First-principles data

According to r2SCAN, Eu2Co12P7 [#174] has a mean Bader basin volume V_Bader of Eu of 15.3 Å³, a mean Bader basin volume V_Bader of Co of 10.4 Å³ and a mean Bader basin volume V_Bader of P of 14.0 Å³. At the r2SCAN level, Ta2Ni3Pt4 [#12] shows a mean Bader basin volume V_Bader of Ta of 12.0 Å³, a mean Bader basin volume V_Bader of Ni of 11.1 Å³ and a mean Bader basin volume V_Bader of Pt of 17.3 Å³. At the SOGGA level, HgCd3S3Te [#160] shows a c44 of 12.18 GPa, a polycrystalline Poisson's ratio ν (Hill average) of 0.380, a polycrystalline longitudinal sound velocity of 3.569 km s⁻¹, a polycrystalline transverse sound velocity of 1.572 km s⁻¹ and a Debye temperature ΘD from the average sound velocity of 176.6 K. At the r²SCAN with HSE06 band edges level, antisite Y on the In sublattice (Y(In)) in YIn3S6 [#11] (2e (0.98, 0.25, 0.7)) shows a transition level ε(+/0) measured from the VBM of 0.06 eV and a transition level ε(+/0) measured down from the CBM of 1.91 eV. At the r2SCAN level, RhNi4Al5 [P4/mmm] shows a cell length a of 2.885 Å, a lattice constant c of 14.49 Å, a calculated density of 6.509 g/cm³ and a nearest-neighbor distance averaged over all atoms of 2.494 Å. According to r2SCAN, PtTeO4 [#84] has a V/N of 16.0 A^3/atom. According to r²SCAN+U+rVV10, PbCu2MnCl8 [P-1] has a V/N of 23.7 A^3/atom. According to r²SCAN + spin-orbit coupling, hole-type charge carriers in LiSiBO4 [#82] has a Seebeck coefficient S at T = 900 K and doping concentration 1e+18 cm⁻³ of 893 μV/K, a Seebeck coefficient S at T = 900 K and doping concentration 1e+19 cm⁻³ of 695 μV/K, a Seebeck coefficient S at T = 900 K and doping concentration 1e+20 cm⁻³ of 496 μV/K and a Seebeck coefficient S at T = 900 K and doping concentration 1e+21 cm⁻³ of 298 μV/K. According to r²SCAN+rVV10, YCd2PO6 [#148] has a harmonic average of the effective mass of holes over crystal directions of 3.230 m_0. According to r²SCAN+rVV10, gallium monosulfide [#160] (at T = 600 K) has a wavenumber below which modes carry 50% of the heat in a polycrystal with 100 nm grains of 84 cm⁻¹ and a wavenumber below which modes carry 90% of the heat in a polycrystal with 100 nm grains of 141 cm⁻¹. At the LAK level, Sc2In2As3F3 [#5] (remark: doubtful: it includes the strain energy of another functional's geometry) shows a formation enthalpy of -1.91 eV per atom. At the HSE06 + spin-orbit coupling level, hole-type charge carriers in ordered Mg0.125Zn0.875O [#8] shows a Seebeck coefficient S at T = 300 K and doping concentration 1e+18 cm⁻³ of 649 μV/K, a Seebeck coefficient S at T = 300 K and doping concentration 1e+19 cm⁻³ of 452 μV/K, a Seebeck coefficient S at T = 300 K and doping concentration 1e+20 cm⁻³ of 260 μV/K and a Seebeck coefficient S at T = 300 K and doping concentration 1e+21 cm⁻³ of 107 μV/K.